DFT-r2SCAN predicts that the (111) surface of Pt3O4 (Pm-3n) (6.4 Å film) has a calculated band gap E_g of 0.00 eV.
DFT-r2SCAN predicts that orthorhombic La3Ir2Pd2Si4 (Immm) has a density of states at the Fermi level with spin-orbit coupling of 0.61 per eV per atom.
DFT-r2SCAN gives monoclinic Y3Rh2Sn4 (C2/m) a reflectance at a wavelength of 450 nm of 45 %, a reflectance at a wavelength of 550 nm of 47 %, a reflectance at a wavelength of 633 nm of 50 % and a reflectance at a wavelength of 650 nm of 50 %.
r²SCAN+rVV10 gives trigonal CdI(10-14) surface (P-3m1) (remark: perhaps lowered by a distortion) a surface energy per unit area of 0.21 J/m2.